Simulation summary

| Crystal | Symmetry | Case | Functional | Remark | Result |
|---|---|---|---|---|---|
| CeV3O9 | P21/m | - | DFT-r2SCAN | - | formation energy per atom -2.77 eV per atom |
| BaSr$_{2}$O$_{3}$ | Immm | - | DFT-r2SCAN | - | per-axis rms displacement of Ba atoms from equilibrium at 298 K 0.087 Å; per-axis rms displacement of Sr atoms from equilibrium at 298 K 0.084 Å; per-axis rms displacement of O atoms from equilibrium at 298 K 0.099 Å |
| TiN/ZnSe(001) Schottky junction | - | - | r²SCAN with HSE06 band edges | this method failed a lab check: a barrier's change between two contacts on one III–V crystal; this method failed a lab check: a barrier's change between two nitrides or other such compounds on Si or Ge | n-type SBH 1.02 eV; p-type SBH 1.27 eV |
| I41/amd YSi2(103) on P63/mmc Ti2InN(0001) | - | - | r²SCAN+rVV10 | - | work of interfacial separation 3.61 J/m^2; shortest interfacial contact distance 2.44 Å; work function of YSi$_{2}$ minus that of Ti$_{2}$InN -0.50 eV |
| BaMg$_{11}$Zn | C2/m | - | DFT-r2SCAN | - | shear modulus μ 25.3 GPa; modulus of elasticity 61.4 GPa; Poisson coefficient 0.21; mass density 2.46 g/cm³; modulus of hydrostatic compression 35.9 GPa; universal anisotropy index (5G_V/G$_{R}$ + K$_{V}$/K$_{R}$ − 6) 0.39 |
| CaGa$_{2}$Se$_{4}$ | Fddd | vacancy on the Se sublattice, Wyckoff site 32h, x = 0.0, y = 0.25, z = 0.66 | DD-RSH-CAM | further charges may be stable | (2+/0) transition level above the valence band 1.69 eV; (2+/0) transition level below the conduction band 1.85 eV; (0/−) acceptor level above the valence band 2.77 eV; (0/−) acceptor level below the conduction band 0.76 eV; (−/2−) double acceptor level above the valence band 2.89 eV; (−/2−) double acceptor level below the conduction band 0.64 eV |
| Ba$_{2}$SrTi$_{2}$O$_{7}$ | I4/mmm | holes | HSE06 with spin–orbit coupling | - | Seebeck coefficient S at room temperature and doping concentration 1e+18 cm⁻³ 796 μV K⁻¹; Seebeck coefficient S at room temperature and doping concentration 1e+19 cm⁻³ 597 μV K⁻¹; Seebeck coefficient S at room temperature and doping concentration 1e+20 cm⁻³ 399 μV K⁻¹; Seebeck coefficient S at room temperature and doping concentration 1e+21 cm⁻³ 202 μV K⁻¹ |
| TaMn$_{2}$B$_{4}$ | Immm | - | DFT-r2SCAN | - | Drude plasma energy ħΩ_p 3.99 eV; root-mean-square Fermi velocity 4.75 ×10⁵ m/s; product of resistivity and mean free path 15.7 ×10⁻¹⁶ Ω m²; smallest principal plasma frequency 3.78 eV; maximum Drude plasma frequency 4.35 eV; resistivity–mean free path product along the best axis 12.8 ×10⁻¹⁶ Ω m² |
| C4H12I5N | C2/c | - | r²SCAN+rVV10 | - | average QTAIM charge of C 0.23 e; average QTAIM charge of H 0.08 e; average QTAIM charge of N -1.06 e; average QTAIM charge of I -0.16 e |
| AgInSbSe$_{4}$ | Imma | temperature: 300 K | r²SCAN+rVV10 | - | phonon frequency below which 50% of the heat is carried 23 cm^-1; phonon frequency below which 90% of the heat is carried 90 cm^-1 |
| Ca3MoO6 | C2/m | - | DFT-r2SCAN | - | elastic constant C$_{11}$ 232 GPa; elastic constant C$_{12}$ 51.1 GPa; elastic constant C$_{13}$ 89.2 GPa; elastic constant C$_{22}$ 213 GPa; elastic constant C$_{23}$ 106 GPa; elastic constant C$_{33}$ 230 GPa |
| CaRh$_{6}$SiAs$_{3}$ | P$\bar{6}$m2 | - | DFT-r2SCAN | - | EFG V$_{zz}$ (As) 5.24 ×10²¹ V/m²; electric field gradient asymmetry η at the arsenic nucleus 1; As NQCC (absolute value) 39.4 MHz; highest nuclear quadrupole resonance frequency of arsenic 22.7 MHz |
| CaFe$_{7}$O$_{12}$ | Im$\bar{3}$ | - | WC | not the ground state | computed E$_{gap}$ 0.00 eV |
| HgCdTeSe | R3m | Hg vacancy, in the growth that favours it most | r²SCAN+rVV10 with HSE06 band edges | further charges may be stable | charge-state +2 formation energy (E$_{F}$ at the VB maximum) 1.73 eV; charge-state 0 formation energy (E$_{F}$ at the VB maximum) 1.07 eV; charge-state -2 formation energy (E$_{F}$ at the VB maximum) 1.37 eV |
| BaPt$_{2}$Si$_{2}$ | C2/c | - | DFT-r2SCAN | - | elastic constant C$_{46}$ 4.0 GPa |
| WRu$_{2}$Zn (110) surface | Fm$\bar{3}$m | thickness t = 6.4 Å | DFT-HSE06 | - | vacuum work function 4.77 eV |
| Sr2LaNbO6 | C2/m | - | EV93 | - | average electronic part of the relative permittivity 4.491; n$_{avg}$ (long-wavelength limit, mean over directions) 2.119 |
| ZrMnSi$_{2}$ | Immm | - | DFT-r2SCAN | - | largest atom-resolved magnetic moment 2.45 Bohr magnetons; spontaneous magnetization 0.00 T; abs(P(E$_{F}$)) 0.00 %; energetic preference for ferromagnetism over the lowest-lying alternative ordering -40 meV per magnetic atom |
| Ag$_{2}$MgGeO$_{4}$ | I$\bar{4}$ | interstitial H, in equilibrium with the host's decomposition products | r²SCAN with HSE06 band edges | - | charge-state +1 formation energy (E$_{F}$ at the VB maximum) -0.24 eV; charge-state 0 formation energy (E$_{F}$ at the VB maximum) 1.69 eV |
| Zn2Sn2AsP3 | C2 | holes | r²SCAN with spin–orbit coupling | The undoped crystal's own electrons and holes change the coefficient by 10 μV/K or more up to 10¹⁸ per cm³ at 900 K, and the second set's often at heavier doping and lower temperature too. Those values hang on the gap, and on giving electrons and holes the same relaxation time. r2SCAN usually makes a gap too narrow. HSE06 gives these bands a gap of 1.37 eV | Seebeck coefficient S at room temperature and doping concentration 1e+18 cm⁻³ 459 μV K⁻¹; Seebeck coefficient S at room temperature and doping concentration 1e+19 cm⁻³ 273 μV K⁻¹; Seebeck coefficient S at room temperature and doping concentration 1e+20 cm⁻³ 130 μV K⁻¹; Seebeck coefficient S at room temperature and doping concentration 1e+21 cm⁻³ 43 μV K⁻¹ |
| BaRuSi | P4/nmm | - | DFT-r2SCAN | metallic, and in good metals electrons carry most of the heat | bulk-to-shear modulus ratio 1.48; longitudinal speed of sound 3.12 km/s; transverse speed of sound 1.86 km/s; average speed of sound 2.06 km/s; T$_{Debye}$ 198 K; minimum phonon thermal conductivity 0.40 W/(m K) |
| Hf$_{3}$MoMn$_{8}$ | P1 | - | DFT-r2SCAN | - | elastic constant C$_{44}$ 89.1 GPa; elastic constant C$_{55}$ 85.7 GPa; elastic constant C$_{66}$ 96.6 GPa; elastic constant C$_{14}$ -6.0 GPa; elastic constant C$_{15}$ 0.2 GPa; elastic constant C$_{16}$ 3.0 GPa |
| Ni3Pd3Pt2 | Immm | - | DFT-r2SCAN | - | computed band gap with SOC 0.00 eV |
| NaCa$_{2}$PuF$_{8}$ | I4/mmm | - | r²SCAN+U | - | magnitude of the Pu spin magnetic moment with spin-orbit coupling 4.30 Bohr magnetons; total spin moment (SOC included) 4.85 μB per formula unit |